crystal  space group  system  theory  result  experiment
ZrNbAl4  F-43m  -  GGA-PBEsol  bulk elastic modulus 133 GPa  -
Ag4Zn5  I4/mmm, #139  -  r²SCAN  D(EF) 0.24 per eV per atom  -
MgZrPd2Bi2  I-42d, #122  -  r²SCAN  CIELAB lightness 76; a* (CIELAB colour) 1; b* coordinate in CIELAB colour space 0.00; colour coordinate C* (CIELAB) 1  -
ZrAgSi  P-6m2, #187  -  r²SCAN  electric field gradient Vzz at Zr -7.05 ×10²¹ V/m²; EFG asymmetry parameter η at the Zr site 0.00; size of the Zr NMR quadrupolar coupling CQ 30.0 MHz; frequency of the uppermost Zr NQR line 9.00 MHz; electric field gradient Vzz at Ag 0.76 ×10²¹ V/m²; EFG asymmetry parameter η at the Ag site 0.00  -
VP2O7  C2/c, #15  at 600 kelvin  r2SCAN+U  lattice thermal conductivity 3.9 W/m-K; monoisotopic lattice thermal conductivity 3.9 W/m-K; κph with boundary scattering for 100 nm grains 3.2 W/m-K; phonon thermal diffusivity Dph 1.4 mm²/s; constant-volume heat capacity 2.89 MJ/(m³ K); heat-capacity-weighted anharmonic phonon linewidth as a percentage of frequency 2.7  -
Bi/Si(100) interface  -  -  r2SCAN with HSE06 band edges  n-type Schottky barrier 0.58 eV; p-type Schottky barrier 0.54 eV  -
rutile MgF2  P42/mnm  -  r2SCAN+rVV10  density 3.21 g cm⁻³; cohesive energy 5.07 eV per atom  density = 3.15 g/cm³ (sellaite, given as specific gravity), cohesive energy = 5.08 eV per atom
Ca2Sn3O8  C2/m, #12  -  r2SCANh  calculated minimum direct energy gap 4.48 eV; density 5.24 g cm⁻³; energy relative to competing phases 20 meV per atom  -
Mo4GaSiC2  P-6m2  -  r²SCAN  D(EF) 0.51 per eV per atom  -
UICl2  Cmcm, #63  -  r2SCAN+rVV10  hole effective mass along the b axis 4.2 m_e; hole effective mass along [100] 5.1 m_e; hole eff. mass (c direction) 7.9 m_e  -
Tb4GaSbS9  Aea2, #41  -  GGA-PBE  formation energy -1.6 eV per atom  -
CuPdS2  P4_2/mmc, #131  (101)-oriented surface  r²SCAN  surface energy γ 0.6 J m-2  -
Ag2AlSbSe4  P1, #1  -  r2SCAN+rVV10 shifted to the HSE06 gap  refractive index in the long-wavelength limit 2.99; ion-clamped dielectric constant 8.91; index of refraction at 589 nm 3.69; long-wavelength birefringence 0.490; birefringence (λ = 589 nm) 0.905; direct absorption onset at α = 1 μm⁻¹ 1.74 eV  -
Rh5IrZn6  Cmmm, #65  -  r²SCAN  ε″ (interband, 3 eV) 12; ε″ (interband, 5 eV) 4.4  -
Sr2LaCoO5  Pna2_1, #33  -  HSE  maximum local magnetic moment 2.84 μ_B; μ0M 0.00 T; energy of the lowest non-ferromagnetic order relative to the ferromagnetic state -4 meV per magnetic atom  -
Pd3Bi  I4/mmm  -  r²SCAN  DOS at EF with SOC 0.34 per eV per atom  -
CoPtSn4  R-3m, #166  -  r²SCAN  average Bader charge of Co -0.50 e; average Bader charge of Pt -1.32 e; average Bader charge of Sn 0.46 e  -
Zn4Te3Se  P-43m, #215  native selenium interstitial (Se_i), at the defect's most favorable μ limit  r2SCAN+rVV10 with HSE06 band edges  formation energy (charge +2, Fermi level at VBM) 2.49 eV; formation energy (charge +1, Fermi level at VBM) 2.17 eV; formation energy (charge 0, Fermi level at VBM) 2.14 eV; formation energy (charge -2, Fermi level at VBM) 6.56 eV  -
RbAgIrF6  C2, #5  -  r²SCAN  distance between the nearest iridium and fluorine atoms 1.93 Å; distance between the nearest silver and fluorine atoms 2.40 Å; distance between the nearest rubidium and fluorine atoms 2.78 Å  -
Cu6OF11  P1  -  r²SCAN  net magnetization 0.0 μB per atom  -
Ca3Pd4P4  Pmmm, #47  -  r²SCAN  Ca-3d N(EF) per eV per Ca atom 0.16; Pd-4d N(EF) per eV per Pd atom 0.26; P-3p N(EF) per eV per P atom 0.32  -
Cd2MgHg2ZnS6  Cm, #8  -  WC  alloy formation enthalpy from the Cm parent compounds Cd2Hg3ZnS6 and Cd2Mg3ZnS6 -0.386 meV per atom  -
B2 cesium bromide  -  -  PBE0  rigidity modulus μ of the isotropic aggregate 7.59 GPa; E_iso 19.1 GPa; ν_iso 0.260; C11 28.5 GPa; C12 5.7 GPa; C13 5.7 GPa  shear modulus = 8.8 GPa (cubic, 293 K, polycrystal average from single-crystal data), Young's modulus = 22 GPa, Poisson's ratio = 0.266 (polycrystal, 293 K, Hill average computed from single-crystal elastic constants), C11 = 29.69 GPa (single crystal, 300 K, isothermal, converted from adiabatic, ultrasonic), C12 = 8 GPa (CsCl type)
Sc2ZrZn8  Immm, #71  -  r²SCAN  ε″ (interband, 0.5 eV) 71; ε″ (interband, 0.75 eV) 50; ε″ (interband, 1 eV) 38; ε″ (interband, 1.25 eV) 25; ε″ (interband, 1.5 eV) 20; ε″ (interband, 2 eV) 22  -